{"compound": "CaAgAu2Al2", "space_group": "P-3m1", "method": "r2SCAN meta-GGA", "resistivity times mean free path along worst axis [×10⁻¹⁶ Ω m²]": 19.1}